Simulation summary

With r2SCAN, we obtain for Cd₂LiK₃H₈ in P3̄m1 an average net Bader charge per K atom of 0.82 e, an average net Bader charge per Li atom of 0.89 e, an average net Bader charge per Cd atom of 0.53 e and an average net Bader charge per H atom of -0.55 e.
Calculations on ScCdS₂ in R3̄m with PBEsol yield a cell volume per atom of 19.3 Å³ per atom.
With LDA, we obtain for the (100) surface of RbLiZnO2 in I-4m2 (7.0 Å film) a conduction band minimum below the vacuum level of 2.22 eV.
With r2SCAN, we obtain for Sn₄InSr₂ in P2₁/m a mean atoms-in-molecules (AIM) basin volume for Sr of 21.6 Å³, a mean atoms-in-molecules (AIM) basin volume for In of 31.1 Å³ and a mean atoms-in-molecules (AIM) basin volume for Sn of 35.6 Å³.